DFT results

| Crystal | Method | Remark | Result |
|---|---|---|---|
| AuSn<sub>4</sub> with 6/16 substitution of Sn atoms by In | r²SCAN | - | relative formation volume 0.0117 %; formation energy relative to the pure elements -0.116 eV/atom; decomposition energy (compound minus competing phases) 0.051 eV/atom |
| CuGa<sub>2</sub> in which Ag and Pb respectively replace 1 of 7 Cu and 3 of 14 Ga atoms | r²SCAN | it fails the test of stability | relative formation volume -1.88 %; formation energy relative to the pure elements 0.0316 eV/atom; decomposition energy (compound minus competing phases) 0.096 eV/atom |
| Ag<sub>3</sub>Sn in which Au and In respectively replace 4 of 18 Ag and 2 of 6 Sn atoms | r²SCAN | - | relative formation volume -5.67 %; formation energy relative to the pure elements -0.0667 eV/atom; decomposition energy (compound minus competing phases) 0.026 eV/atom |
| Ni<sub>5</sub>Al<sub>3</sub> in which Cu and Sb respectively replace 5 of 15 Ni and 1 of 9 Al atoms | r²SCAN | it fails the test of stability | relative formation volume -10.5 %; formation energy relative to the pure elements -0.411 eV/atom; decomposition energy (compound minus competing phases) 0.069 eV/atom |
| Ni<sub>3</sub>Sn<sub>2</sub> in which Au and Zn respectively replace 4 of 12 Ni and 4 of 8 Sn atoms | r²SCAN | - | relative formation volume -4.63 %; formation energy relative to the pure elements -0.188 eV/atom; decomposition energy (compound minus competing phases) 0.048 eV/atom |
| Au5Zn8 with Pt on 2 of 10 Au sites and Sn on 5 of 16 Zn sites | r²SCAN | it fails the test of stability | relative formation volume 0.233 %; formation energy relative to the pure elements -0.197 eV/atom; decomposition energy (compound minus competing phases) 0.080 eV/atom |
| Pd<sub>7</sub>Ga<sub>3</sub> with 6/14 substitution of Pd atoms by Fe | r²SCAN | it fails the test of stability | relative formation volume -8.91 %; formation energy relative to the pure elements -0.3341 eV/atom; decomposition energy (compound minus competing phases) 0.1277 eV/atom |
| CuGa<sub>2</sub> in which Zn and Bi respectively replace 3 of 7 Cu and 6 of 14 Ga atoms | r²SCAN | it fails the test of stability | relative formation volume -5.50 %; formation energy relative to the pure elements 0.0861 eV/atom; decomposition energy (compound minus competing phases) 0.1388 eV/atom |
| Ag<sub>3</sub>In with 1/15 substitution of Ag atoms by Ni | r²SCAN | - | relative formation volume -6.46 %; formation energy relative to the pure elements -0.0201 eV/atom; decomposition energy (compound minus competing phases) 0.039 eV/atom |
| Pd3Bi | r²SCAN | - | relative formation volume -15.3 %; formation energy relative to the pure elements -96.4 kJ/mol; decomposition energy (compound minus competing phases) -6.4 kJ/mol; E 84.2 GPa; bulk modulus 138 GPa; elastic shear modulus 30 GPa |
| Cu<sub>9</sub>In<sub>4</sub> with 11/36 substitution of Cu atoms by Pd | r²SCAN | it fails the test of stability | relative formation volume -9.36 %; formation energy relative to the pure elements -0.220 eV/atom; decomposition energy (compound minus competing phases) 0.073 eV/atom |
| Cu3Sn | r²SCAN | - | relative formation volume -9.40 %; formation energy relative to the pure elements -0.744 kJ/mol; decomposition energy (compound minus competing phases) 9.2 kJ/mol; E 129 GPa; bulk modulus 125 GPa; elastic shear modulus 49 GPa |
| PtAl with Ga on 2 of 12 Al sites | r²SCAN | - | relative formation volume -8.23 %; formation energy relative to the pure elements -1.04 eV/atom; decomposition energy (compound minus competing phases) 0.00016 eV/atom |
| CoBi<sub>3</sub>(s) | r²SCAN | - | relative formation volume -11.25 %; formation energy relative to the pure elements 56.48 kJ/mol; decomposition energy (compound minus competing phases) 56.48 kJ/mol |
| Au9In4 with Zn on 4 of 36 Au sites | r²SCAN | it fails the test of stability | relative formation volume -2.38 %; formation energy relative to the pure elements -0.1742 eV/atom; decomposition energy (compound minus competing phases) 0.0326 eV/atom |
| Ni<sub>3</sub>Ga<sub>4</sub> in which Cu and Al respectively replace 5 of 24 Ni and 16 of 32 Ga atoms | r²SCAN | - | relative formation volume -9.99 %; formation energy relative to the pure elements -0.460 eV/atom; decomposition energy (compound minus competing phases) 0.021 eV/atom |